First-principles data

At the DFT-PBEsol level, BaCu2Ga (R-3m) shows an E_form of -0.2 eV/atom.

According to EAM (force field), Ta5Mo4Ni (P4/mmm) has an atomic volume of 16 Å³ per atom.

According to r2SCAN+rVV10, KLi3Pa2Se6 (C2/m) has an E_form of -1.5 eV/atom.

According to DFT (r2SCAN), the (40-1) surface of aluminum tantalate (AlTaO4) (C2/m) (2 O termination above Ta, from the bulk band edges) has a surface electron affinity (EA) of 3.1 eV.

According to HSE06 + spin-orbit coupling, hole transport in CuInSnS4 (Imma) has a Seebeck coefficient S at T = 300 K and doping concentration 1e+18 cm⁻³ of 702 uV/K, a Seebeck coefficient S at T = 300 K and doping concentration 1e+19 cm⁻³ of 504 uV/K, a Seebeck coefficient S at T = 300 K and doping concentration 1e+20 cm⁻³ of 310 uV/K and a Seebeck coefficient S at T = 300 K and doping concentration 1e+21 cm⁻³ of 130 uV/K.

According to DD-RSH-CAM, Zn2GeSiN4 (I-4) (-3% biaxial (001) strain at constant perpendicular cell length) has a theoretical min. direct gap of 5.151 eV.

According to HSE06 + spin-orbit coupling, CaCuSb (P6_3/mmc) has an intrinsic Seebeck coefficient along the a axis at 300 K of 63 uV/K, an intrinsic Seebeck coefficient along the a axis at 600 K of 26 uV/K, an intrinsic Seebeck coefficient along the a axis at 900 K of 22 uV/K, a thermoelectric power of the undoped crystal parallel to the c axis at 300 K of -108 uV/K, a thermoelectric power of the undoped crystal parallel to the c axis at 600 K of -135 uV/K and a thermoelectric power of the undoped crystal parallel to the c axis at 900 K of -148 uV/K.

At the r2SCAN+rVV10 shifted to the HSE06 gap level, Na2BaSnTe4 (I-42m) shows a long-wavelength refractive index of 2.69, a high-frequency dielectric constant of 7.25, a refractive index at 589 nm of 3.18, a birefringence Δn at long wavelengths of 0.049, a birefringence value (Δn) at λ = 589 nm of 0.137 and a direct absorption onset at α = 1 μm⁻¹ of 2.01 eV.

According to DFT (r2SCAN), B1 gallium phosphide has an electronic density of states near the Fermi level (within about 0.2 eV) of 0.515 states/eV per atom and a ⟨v_F⟩ of 8.128 10⁵ m/s.

At the DFT (r2SCAN) level, EuCoGe3 (I4mm) shows an atomic volume of 18 Å³ per atom.

At the DFT (r2SCAN) level, a neutral nitrogen interstitial defect in Ce5Fe2B6 (R-3m) (vs. pure elements, 52 atoms/cell) shows an E_form of -2.0 eV.

At the DFT (r2SCAN) level, ThMoB4 (Cmmm) shows a PDOS(E_F) of thorium 6d orbitals per eV per atom of Th of 0.28, a PDOS(E_F) of thorium 5f orbitals per eV per atom of Th of 0.30, a PDOS(E_F) of molybdenum 4d orbitals per eV per atom of Mo of 0.91 and a PDOS(E_F) of boron 2p orbitals per eV per atom of B of 0.10.

According to DFT-PBEsol, Al5P4As (I-4m2) has a min. optical phonon freq. at Γ (imag. as negative) of 83.62 cm-1, a ⟨ε_∞⟩ of 8.557, a κ_l,avg (300 K) of 40.34 W m-1 K-1, a 300 K lattice thermal conductivity (LTC) transverse to the c axis of 47.69 W m-1 K-1, an orientation-averaged phonon thermal conductivity at 300 K for isotopically pure material of 40.34 W m-1 K-1 and a directionally averaged long-wavelength refractive index of 2.925.

At the DFT (r2SCAN) level, La5MgZn4 (P4/mmm) shows an optical reflectivity R at 450 nm of 63 %, an optical reflectivity R at 550 nm of 62 %, an optical reflectivity R at 633 nm of 60 % and an optical reflectivity R at 650 nm of 59 %.

According to B3PW91, NaAlCr2O8 (C2/m) has a theoretical energy band gap of 3.9 eV.

At the r2SCAN+rVV10 level, cubic ScAl3 (110)/cubic SiGe (110) (remark: this method failed a lab check: work of separation) shows a W_sep of 2.49 J/m^2.